{"formula": "Ag3MnBr2F6", "sg": "#12", "xc": "r²SCAN+U", "conventional cell volume (24 atoms) [Å³]": 400.3}
{"formula": "BaCaAu2AsP", "sg": "#12", "xc": "PET-OMAD-S (machine-learned potential)", "unit cell volume [Å³]": 558.4, "number of formula units Z": 4}
{"formula": "Mo2NiCo", "sg": "P4/mmm", "xc": "DFT-PBEsol", "remark": "doubtful", "unit cell volume (Z = 1) [Å³]": 50.42}
{"formula": "double perovskite Sr2CoTeO6", "xc": "DFT-r2SCAN", "unit cell volume [Å³]": 251.0, "number of formula units Z": 2}
{"formula": "L12 Ni3Sn", "sg": "Pm-3m", "xc": "DFT (LDA)", "unit cell volume [Å³]": 48.43, "number of atoms in the cell": 4}
{"formula": "PtSiS", "sg": "#198", "xc": "DFT-r2SCAN", "unit cell volume [Å³]": 196.1, "number of formula units Z": 4}
{"formula": "GePbC2", "sg": "P-6m2", "xc": "DFT (LDA)", "volume of the conventional unit cell [Å³]": 67.56, "number of formula units Z": 1}
{"formula": "Nb2BC", "sg": "Amm2", "xc": "MACE-MPA-0 (machine-learned potential)", "unit cell volume [Å³]": 88.79, "number of formula units Z": 2, "volume per atom [Å³]": 11.10}